Computed values

compound & symmetry & functional & remark & result \\
\hline
rhombohedral NiGe(BO$_3$)$_2$ & R$\bar{3}$, No. 148 & r²SCAN+U & - & unit cell volume (hexagonal axes, 30 atoms) 257.4 Å³ \\
orthorhombic GeAs$_2$S$_2$Te$_2$ & Imm2, No. 44 & GGA-PBE & - & unit cell volume (14 atoms) 382.9 Å³ \\
orthorhombic OsRhPtNi & Pmmm, No. 47 & AM05 & - & unit cell volume 52.71 Å³; number of atoms in the cell 4; volume per atom 13.18 Å³ \\
monoclinic Na$_2$VCl$_6$ & P2$_1$/c, No. 14 & r²SCAN+U & - & unit cell volume 421.7 Å³; number of atoms in the cell 18 \\
monoclinic InAl$_2$PSb$_2$ & Cm, No. 8 & PET-MAD-S 1.6 (machine-learned potential) & - & unit cell volume 336.2 Å³; number of atoms in the cell 12 \\
rhombohedral ScGaN$_2$ & R$\bar{3}$m, No. 166 & PET-MAD-S 1.6 (machine-learned potential) & - & unit cell volume (hexagonal axes) 124.0 Å³; number of atoms in the cell 12 \\
rhombohedral CoFe & R$\bar{3}$m, No. 166 & EAM (force field) & - & unit cell volume (hexagonal axes) 68.24 Å³; number of formula units Z 3 \\
trigonal ZrSn$_3$S$_5$Te$_3$ & P3m1, No. 156 & rev-vdW-DF2 & - & unit cell volume 314.1 Å³; number of formula units Z 1; volume per atom 26.17 Å³ \\
Zr4Sn2CN & P-3m1 & GGA-PBEsol & - & unit cell volume (Z = 1) 137.6 Å³ \\
rhombohedral YNi$_2$In & R$\bar{3}$m, No. 166 & GGA-PBEsol & - & unit cell volume (hexagonal axes, 12 atoms) 206.6 Å³ \\
Rb2KRhF6 & Fm-3m & GGA-PBEsol & - & unit cell volume 699.6 Å³; number of atoms in the cell 40 \\
tetragonal V$_2$RuFe & P4/mmm, No. 123 & CHGNet 0.3.0 (machine-learned potential) & - & unit cell volume 51.05 Å³; number of formula units Z 1 \\
tetragonal GdZn$_2$Ge$_2$ & I4/mmm, No. 139 & PET-OMat-S (machine-learned potential) & - & unit cell volume (10 atoms) 193.5 Å³; volume per atom 19.35 Å³ \\
orthorhombic HfW$_3$ & Immm, No. 71 & r2SCAN meta-GGA & - & unit cell volume (8 atoms) 135.4 Å³; volume per atom 16.93 Å³ \\
CdAlGaTe4 & I-4 & PET-MAD-S 1.6 (machine-learned potential) & - & unit cell volume 460.4 Å³; number of atoms in the cell 14 \\
RbMgSbCl6 & P312 & r²SCAN-L & - & unit cell volume 276.7 Å³; number of atoms in the cell 9 \\
rhombohedral W$_2$Ti$_3$Hf$_2$N$_7$ & R3m, No. 160 & PET-OMat-S (machine-learned potential) & - & unit cell volume (hexagonal axes) 436.8 Å³; number of formula units Z 3 \\
AgCuCl2 & P3m1 & GGA-PBEsol & - & unit cell volume 84.86 Å³; number of atoms in the cell 4; volume per atom 21.21 Å³ \\
YAlN2 & P4/mmm & r2SCAN meta-GGA & - & unit cell volume (Z = 1) 48.29 Å³; volume per atom 12.07 Å³ \\
ScIn2Al2N5 & Cm & r2SCAN meta-GGA & - & unit cell volume (20 atoms) 261.4 Å³ \\
cubic HfTe$_3$O$_8$ & Ia$\bar{3}$, No. 206 & HSE06 hybrid DFT & - & unit cell volume (Z = 8) 1500 Å³ \\
PtMnSb & I-4m2 & GGA-PBE & not the ground state & unit cell volume 122.0 Å³; number of atoms in the cell 6 \\
Ag5CuO8 & P-1 & r²SCAN+U & - & unit cell volume (14 atoms) 175.3 Å³ \\
Al4B2O & Cm & r2SCAN meta-GGA & - & unit cell volume (28 atoms) 423.7 Å³; volume per atom 15.13 Å³ \\
PdNi & R-3m & MEAM (force field) & - & unit cell volume (hexagonal axes) 79.11 Å³; number of formula units Z 3; volume per atom 13.19 Å³ \\
La4Cu4As3P & Imm2 & PET-OMat-S (machine-learned potential) & - & unit cell volume (24 atoms) 509.5 Å³ \\
rhombohedral CdInAsS & R3m, No. 160 & HSE06 hybrid DFT & - & unit cell volume (hexagonal axes, Z = 3) 325.2 Å³ \\
7M-Ca$_2$Ta$_2$O$_7$ & - & HSEsol & - & unit cell volume (Z = 28) 3887 Å³; volume per atom 12.62 Å³ \\
tetragonal NaLiZn$_2$Sb$_2$ & I$\bar{4}$2d, No. 122 & r2SCAN meta-GGA & - & unit cell volume 522.5 Å³; number of formula units Z 4; volume per atom 21.77 Å³ \\
hexagonal CoAg$_2$Sn$_2$ & P$\bar{6}$m2, No. 187 & GGA-PBEsol & - & unit cell volume (5 atoms) 91.56 Å³; volume per atom 18.31 Å³ \\
monoclinic CdZnO$_2$ & Cm, No. 8 & MACE-MPA-0 (machine-learned potential) & - & unit cell volume 349.4 Å³; number of formula units Z 6 \\
tetragonal Cd$_7$S$_5$Se$_2$ & I$\bar{4}$m2, No. 119 & PET-OMAD-S (machine-learned potential) & - & unit cell volume 718.7 Å³; number of atoms in the cell 28 \\